Calculated properties

r2SCAN+U run on RbLiPuO3 [P21/m] finished: ΔE_hull = 22 meV/atom, density ρ = 6.29 g/cm3
r2SCAN+rVV10 run on TlPrTe2 [R-3m] (remark: 4f levels left out) finished: ΔE_hull = 0.0 meV/atom, density ρ = 6.86 g/cm3, formation enthalpy with spin-orbit coupling = -1.216 eV/atom [lab value: density 6.76 g/cm³ (α-NaFeO2 type, X-ray density)]
DFT (r2SCAN) run on tetragonal AlCrPd₁₄ [P4/mmm, tetragonal] finished: ΔE_hull = 14 meV/atom, energy of cohesion = 4.23 eV/atom, density ρ = 11.04 g/cm3
r2SCAN+rVV10 run on orthorhombic AgBr₂Cl₂Rb₂ [Pmm2, orthorhombic] finished: ΔE_hull = 50 meV/atom, energy of cohesion = 2.91 eV/atom, density ρ = 3.50 g/cm3
DFT (r2SCAN) run on tetragonal BaO₇Pu₂Rb₂ [I4/mmm, tetragonal] finished: ΔE_hull = 0.0 meV/atom, energy of cohesion = 5.33 eV/atom, density ρ = 7.06 g/cm3, formation enthalpy with spin-orbit coupling = -2.879 eV/atom
r2SCAN+U run on cryolite-type sodium hexafluoromanganate(III) finished: ΔE_hull = 0.0 meV/atom, density ρ = 3.19 g/cm3
DFT (r2SCAN) run on tetragonal Al₂BiS₄ [P4/nnc, tetragonal] finished: ΔE_hull = 0.0 meV/atom, energy of cohesion = 4.07 eV/atom, density ρ = 3.75 g/cm3, formation enthalpy with spin-orbit coupling = -1.003 eV/atom
r2SCAN+rVV10 run on triclinic Ag₂Cl₆CuHg [P1, triclinic] finished: ΔE_hull = 36 meV/atom, energy of cohesion = 2.64 eV/atom, density ρ = 5.03 g/cm3, formation enthalpy with spin-orbit coupling = -0.724 eV/atom
DFT (r2SCAN) run on HfZrIr2Sb2 [Pm] finished: ΔE_hull = 0.0 meV/atom, energy of cohesion = 6.31 eV/atom, density ρ = 11.84 g/cm3, formation enthalpy with spin-orbit coupling = -1.067 eV/atom
DFT (r2SCAN) run on AgPdF4 [C2/c] finished: ΔE_hull = 48 meV/atom, energy of cohesion = 3.13 eV/atom, density ρ = 5.67 g/cm3
r2SCAN+U run on tetragonal Cl₂CrF₄Rb₂ [I4/mmm, tetragonal] finished: ΔE_hull = 61 meV/atom, density ρ = 3.31 g/cm3
r2SCAN+rVV10 run on monoclinic O₇Sn₂Ti₂Zn [C2/c, monoclinic] finished: ΔE_hull = 161 meV/atom, energy of cohesion = 5.50 eV/atom, density ρ = 4.51 g/cm3, formation enthalpy with spin-orbit coupling = -2.297 eV/atom
r2SCAN+rVV10 run on C9H13Ga [P-1] finished: ΔE_hull = 127 meV/atom, energy of cohesion = 4.52 eV/atom, density ρ = 1.51 g/cm3
DFT (r2SCAN) run on monoclinic BaIrO₆Sr₂ [P2₁/c, monoclinic] finished: ΔE_hull = 89 meV/atom, energy of cohesion = 5.20 eV/atom, density ρ = 6.38 g/cm3, formation enthalpy with spin-orbit coupling = -2.228 eV/atom
r2SCAN+U run on triclinic K₂Np₂O₇Tl [P-1, triclinic] finished: ΔE_hull = 45 meV/atom, density ρ = 7.06 g/cm3
r2SCAN+U run on monoclinic Cl₇Cs₂U [C2/c, monoclinic] finished: ΔE_hull = 48 meV/atom, density ρ = 3.63 g/cm3
r2SCAN+U run on monoclinic Mn₄O₈Sr [C2/m, monoclinic] finished: ΔE_hull = 28 meV/atom, density ρ = 3.99 g/cm3
DFT (r2SCAN) run on tetragonal AuLa₅Si₂ [I4/mcm, tetragonal] finished: ΔE_hull = 27 meV/atom, energy of cohesion = 4.71 eV/atom, density ρ = 6.78 g/cm3, formation enthalpy with spin-orbit coupling = -0.667 eV/atom
r2SCAN+U run on monoclinic Cl₆K₂NaU [P2₁/c, monoclinic] finished: ΔE_hull = 27 meV/atom, density ρ = 3.09 g/cm3
r2SCAN+rVV10 run on rhombohedral La₃NpRb₃Se₈ [R-3m, rhombohedral] finished: ΔE_hull = 23 meV/atom, energy of cohesion = 4.76 eV/atom, density ρ = 4.85 g/cm3, formation enthalpy with spin-orbit coupling = -1.975 eV/atom
r2SCAN+rVV10 run on orthorhombic C₅H₅BF₄KNO [Pbcm, orthorhombic] finished: ΔE_hull = 268 meV/atom, energy of cohesion = 4.92 eV/atom, density ρ = 1.84 g/cm3
r2SCAN+U+rVV10 run on orthorhombic Cl₉Rb₃Ti₂ [Cmc2₁, orthorhombic] finished: ΔE_hull = 0.0 meV/atom, density ρ = 2.96 g/cm3
r2SCAN+rVV10 run on pharmacolite (CaHAsO₄·2H₂O) finished: ΔE_hull = 1 meV/atom, energy of cohesion = 4.22 eV/atom, density ρ = 2.84 g/cm3 [lab value: density 2.754 g/cm³ (pharmacolite, single crystal, 288 K, artificial crystals)]
r2SCAN+U run on trigonal Cs₃F₉Ni₂Tl [P-3m1, trigonal] finished: ΔE_hull = 57 meV/atom, density ρ = 6.01 g/cm3, formation enthalpy with spin-orbit coupling = -2.501 eV/atom
r2SCAN+rVV10 run on monoclinic AcCsMgTe₃ [P2₁/m, monoclinic] finished: ΔE_hull = 40 meV/atom, energy of cohesion = 3.83 eV/atom, density ρ = 4.87 g/cm3, formation enthalpy with spin-orbit coupling = -1.497 eV/atom
DFT (r2SCAN) run on monoclinic H₂NaO₈P₂Sc [Cc, monoclinic] finished: ΔE_hull = 0.0 meV/atom, energy of cohesion = 5.26 eV/atom, density ρ = 2.66 g/cm3
r2SCAN+U run on orthorhombic Fe₂O₅Sr₃ [Immm, orthorhombic] finished: ΔE_hull = 15 meV/atom, density ρ = 5.18 g/cm3
r2SCAN+rVV10 run on tetragonal MnNa₂Se₄Sn [I-4, tetragonal] finished: ΔE_hull = 36 meV/atom, energy of cohesion = 3.41 eV/atom, density ρ = 3.96 g/cm3, formation enthalpy with spin-orbit coupling = -0.907 eV/atom
r2SCAN+rVV10 run on triclinic Cl₃HPb [P-1, triclinic] finished: ΔE_hull = 68 meV/atom, energy of cohesion = 2.94 eV/atom, density ρ = 4.03 g/cm3, formation enthalpy with spin-orbit coupling = -1.004 eV/atom
r2SCAN+rVV10 run on CsTl3Te2 [Immm] finished: ΔE_hull = 58 meV/atom, energy of cohesion = 2.68 eV/atom, density ρ = 7.05 g/cm3, formation enthalpy with spin-orbit coupling = -0.502 eV/atom
DFT (r2SCAN) run on Gd(CN2)Cl [P21/m] finished: ΔE_hull = 0.0 meV/atom, energy of cohesion = 5.87 eV/atom, density ρ = 5.29 g/cm3
DFT (r2SCAN) run on Sr5(PO4)3F [P63/m] finished: ΔE_hull = 0.0 meV/atom, energy of cohesion = 5.84 eV/atom, density ρ = 4.12 g/cm3 [lab value: density 4.132 g/cm³ (hexagonal, calculated from X-ray cell)]